Calculated properties

We ran LDA on LiAuReCl6 (#146) and found that its net magnetic moment is 0.00 μB/formula unit.